| Formula | Method | Remark | Result |
|---|---|---|---|
| glassy Ge0.27Se0.73 | r2SCAN+rVV10 | a learned potential made the glass | Born effective charge averaged over Ge atoms 2.37 e; Born effective charge averaged over Se atoms -0.88 e |
| glassy Al0.5La0.3Y0.13Ti0.07O1.535 | r2SCAN+rVV10 | a learned potential made the glass | Born effective charge averaged over Al atoms 2.69 e; Born effective charge averaged over La atoms 4.04 e; Born effective charge averaged over O atoms -2.16 e; Born effective charge averaged over Ti atoms 4.11 e; Born effective charge averaged over Y atoms 3.67 e |
| amorphous Zn43In33Sn24 oxide | r2SCAN+rVV10 | a learned potential made the glass | Born effective charge averaged over In atoms 3.24 e; Born effective charge averaged over O atoms -2.10 e; Born effective charge averaged over Sn atoms 3.94 e; Born effective charge averaged over Zn atoms 2.15 e |
| glassy Si0.5Ca0.27Al0.23O1.615 | r2SCAN+rVV10 | a learned potential made the glass | Born effective charge averaged over Al atoms 2.64 e; Born effective charge averaged over Ca atoms 2.35 e; Born effective charge averaged over O atoms -1.73 e; Born effective charge averaged over Si atoms 3.10 e |
| glassy Si–N–H (43 at.% Si, 31 at.% N and 26 at.% H, 1.986 g/cc) | r2SCAN+rVV10 | a learned potential made the glass | Born effective charge averaged over H atoms -0.31 e; Born effective charge averaged over N atoms -2.52 e; Born effective charge averaged over Si atoms 2.00 e |
| glassy SiBOxNy (Si:B = 84:16, O:N = 26:74) | r2SCAN+rVV10 | a learned potential made the glass | Born effective charge averaged over B atoms 2.15 e; Born effective charge averaged over N atoms -2.29 e; Born effective charge averaged over O atoms -1.96 e; Born effective charge averaged over Si atoms 3.28 e |
| glassy SiBOxNy (Si:B = 76:24, O:N = 24:76) | r2SCAN+rVV10 | a learned potential made the glass | Born effective charge averaged over B atoms 2.05 e; Born effective charge averaged over N atoms -2.30 e; Born effective charge averaged over O atoms -1.93 e; Born effective charge averaged over Si atoms 3.30 e |
| glassy As0.19Sb0.42Se0.39 | r2SCAN+rVV10 | a learned potential made the glass | Born effective charge averaged over As atoms -0.30 e; Born effective charge averaged over Sb atoms 2.32 e; Born effective charge averaged over Se atoms -2.38 e |